Simulation summary

r2SCAN meta-GGA run on Ti3PbBa4O12 (No. 229) finished: conduction-band density-of-states effective mass = 0.39 m_e, effective DOS Nc (T = 300 K) = 6.1e+18 cm⁻³, splitting between the lowest and second-lowest conduction bands = 0.77 eV, hole mass = 2.3 m_e, mdh* = 6.1 m_e, VB effective density of states at room temperature = 3.8e+20 cm⁻³
r2SCAN meta-GGA run on Be2GeSiN4 (No. 31), temperature: 300 finished: largest eigenvalue of κ_lat (r2SCAN, phonon BTE, T = 300 K) = 90.71 W m-1 K-1, directionally averaged lattice thermal conductivity κl at room temperature for a monoisotopic composition (Peierls–Boltzmann equation, r2SCAN) = 94.25 W m-1 K-1, fractional four-phonon contribution to the inverse lifetime of heat-carrying phonons at room temperature from Boltzmann transport theory at the r2SCAN level = 1.2 %, cutoff MFP giving half of the total lattice thermal conductivity at room temperature by the BTE with the r2SCAN meta-GGA = 260.8 nm, aa component of the lattice thermal conductivity tensor at room temperature (BTE with r2SCAN force constants) = 90.71 W m-1 K-1, component of the lattice thermal conductivity tensor along b at room temperature (DFT-r2SCAN, BTE) = 68.93 W m-1 K-1
r2SCAN+rVV10 run on InY5Te4 (No. 87) finished: density of electronic states at εF = 0.37 per eV per atom
r2SCAN+SOC run on rubidium hexabromotitanate(IV) (No. 225) finished: intrinsic conductivity per unit relaxation time (σ/τ) at T = 900 K = 0.00091 ×10¹⁸ per Ω m s
r2SCAN+rVV10 run on Bi(0001)/YF3(010) (β-YF3 structure) interface (remark: this method failed a lab check: a work of adhesion's change between two substrates) finished: separation work = 0.210 J m⁻², adhesion energy Wad (capped at twice the metal's surface energy) = 0.207 J m⁻², wetting angle = 110 deg
r2SCAN meta-GGA run on Au2RaO4 (No. 88) finished: average Bader volume per Ra atom = 27.0 Å³, average Bader volume per Au atom = 17.4 Å³, average Bader volume per O atom = 12.6 Å³
r2SCAN meta-GGA run on MnCoCuGa (F-43m) finished: plasma frequency ωp = 6.61 eV, Fermi velocity vF (rms) = 7.36 ×10⁵ m/s, ρ0λ product = 9.81 ×10⁻¹⁶ Ω m², transport spin polarization = 76 %
r2SCAN meta-GGA run on Sn7BeMn4 (No. 8), close pair finished: near-Fermi-level density of states (DOS, window half-width ≈ 0.4 eV) = 0.565 states/eV per atom, spin polarization P close to the Fermi level = -28.26 %, net μ_spin per cell = 26.45 μB, largest on-site spin moment = 3.635 μB